Crystal; Symmetry; Case; Method; Remark; Formation energy [eV]
AgBe2AlO4; P-3m1; neutral O vacancy, O-rich; HSE06; -; 4.7
trigonal Mo₂WCr₃C₆; P3m1; neutral vacancy on the carbon sublattice (site 2 of 6), 48-atom supercell, referenced to the pure elements; r2SCAN; -; 2.2
Au2AgTe4; C2/c; neutral Ag vacancy, 28-atom cell, from the pure elements; PBEsol; -; 0.6
SrNbO3; I4/mcm; neutral Nb vacancy, 30-atom cell, from the pure elements; HSE06; doubtful: it includes the strain energy of another functional's geometry; 1.4
tetragonal Al₃La₅; I4/mcm; neutral vacancy on the aluminum sublattice, 8h position, fractional coordinates 0.16, 0.66, 0, under aluminum-rich conditions; r2SCAN; -; 1.6
Au7AgIn6Sn2; Pmm2; neutral Au vacancy (site 2 of 5), 32-atom cell, from the pure elements; r2SCAN; -; 0.8
rhombohedral BiSb₃Te₆; R3m; neutral vacancy on the bismuth sublattice, Bi-rich conditions; r2SCAN+rVV10; -; 1.5
orthorhombic Pt₃B; P222₁; neutral vacancy on the platinum sublattice (site 2 of 3), 32-atom supercell, Pt-rich conditions; PBEsol; -; 1.4